Computed values

crystal & space group & case & method & remark & result \\
\hline
CaPbSn$_{2}$Cl$_{8}$ (calcium lead tin chloride) & P-1 & - & r²SCAN+rVV10 & - & theoretical min. direct gap (incl. SOC) 3.02 eV \\
KLiS (potassium lithium sulfide) & P6$_{3}$/mmc & - & r2SCAN & - & energy above the convex hull 51 meV atom⁻¹; E$_{coh}$ per atom 3.17 eV/atom; mass per unit volume 1.90 g cm⁻³ \\
Hf2Cr3Mn & C2/m & - & r2SCAN & - & magnitude of C$_{Q}$(Mn) 23.2 MHz; highest Mn NQR frequency 6.80 MHz \\
Be3 Hg1 S3 Se1 & R3m & - & r2SCAN & - & cell length a 3.642 angstrom; unit-cell edge length c 36.80 angstrom; mass per unit volume 4.747 g cm⁻³; ⟨d$_{NN}$⟩ 2.147 angstrom; shortest S–neighbor distance in the first coordination shell 2.059 angstrom; distance from sulfur to the furthest atom in its first coordination sphere 2.210 angstrom \\
La$_{2}$Pd$_{3}$PtSn$_{2}$ intermetallic & P3m1 & - & r2SCAN & - & volume-normalized absorption cross section of a small nanosphere in water (400–700 nm) 20 μm²/μm³; volume-normalized absorption cross section of a small nanosphere in water (700–1350 nm) 9.7 μm²/μm³ \\
Ag6 F5 S1 & C2/m & - & r2SCAN & - & interband ε$_{2}$ at 3 eV 1.5; interband ε$_{2}$ at 5 eV 3.4 \\
Fe$_{2}$CuGe$_{2}$ (iron copper germanide) & Pmma & - & PBEsol+DMFT at 600 K with a fixed double counting & - & magnetic-ion character at the poorer band edge in DMFT, set to 0 if gapless or if a wide band determines the gap 0.00 % \\
As5 La7 P1 & Cmcm & - & r²SCAN+rVV10 & - & formation enthalpy -1.66 eV/atom \\
La$_{3}$PdAu$_{3}$ intermetallic & Imm2 & - & r2SCAN & - & gold 5d occupation number per atom 9.5; normalized first moment of the occupied Au 5d projected density of states about E$_{F}$ -5.00 eV \\
As2 Ba3 O16 P4 & C2/c & O vacancy, 8f site at (0.18, 0.16, 0.46) & DD-RSH-CAM & further charges may be stable & (+/2+) thermodynamic transition level above the valence band edge 4.21 eV; (+/2+) thermodynamic transition level below the conduction band edge 4.18 eV; (0/+) thermodynamic transition level above the valence band edge 4.64 eV; (0/+) thermodynamic transition level below the conduction band edge 3.75 eV \\
ZrRh6Si4 & P-6m2 & - & r2SCAN & metallic, and in good metals electrons carry most of the heat & K/G 2.43; P-wave velocity V$_{P}$ 6.43 km s⁻¹; sound velocity v$_{T}$ (shear mode) 3.31 km s⁻¹; average speed of sound 3.71 km s⁻¹; T$_{Debye}$ 458 K; glass limit of κ$_{lat}$ 1.2 W/(m K) \\
Hf$_{2}$Cu$_{3}$Ag intermetallic & P4mm & - & r2SCAN & - & μ_0M_s 0.078 T; Fermi-level spin polarization -11 % \\